- Ag3VSe4 in P-43m: r²SCAN total magnetic moment per formula unit 0.00 μB
- Th3Ge2 in P4/mbm: r2SCAN+rVV10 total magnetic moment 0.00 μB per formula unit
- Sc2TiO5 in Cmc2_1: r2SCANh total spin moment 0.00 μB per formula unit
- BaCuSn3 in I4mm: r2SCAN+rVV10 magnetic moment 0.00 μB/formula unit
- CrFe2 in Fmmm: rSCAN (remark: not the ground state; doubtful) magnetic moment per formula unit 4.31 μB
- Fe2Ni3Ge in P-3m1: r²SCAN (remark: another spin order may be lower) total spin moment 6.8 μB/formula unit
- CoNiAl2 in Pm: GGA-PBE total magnetic moment 0.40 μB per formula unit
- LaYO2(O2) in Cm: r²SCAN net moment 0.00 μB/formula unit
- I-type YbIr2Si2: r²SCAN total magnetic moment 0.2 μB/formula unit
- TiGeSi in Cmcm: r²SCAN magnetic moment 0.00 μB/formula unit
- HfTa63N64 in Fm-3m: r²SCAN magnetic moment 0.00 μB per formula unit
- ZrRh2Cu in Fm-3m: r²SCAN net moment 0.00 μB/formula unit
- NiPt8 in I4/mmm: r²SCAN magnetic moment 2.84 μB per formula unit
- CrCo4 in I4/m: DFT-LDA (remark: doubtful) net magnetisation per formula unit 3.49 Bohr magnetons
- MnSTe in P-6m2: GGA-PBEsol (remark: another spin order may be lower) magnetic moment 1.20 μB per formula unit
- Zn2SeS in P-4m2: HSE net moment per formula unit 0.00 μB